Formula & Space group & Method & Spectral position of the reflectivity minimum [nm] & dip reflectance [%] \\
\hline
Ti₂SiSb₃ & No. 115 & r2SCAN meta-GGA & 410 & 53 \\